Na4Np3TaN8 (R-3m) by r²SCAN -> degree of transport spin polarisation 100 %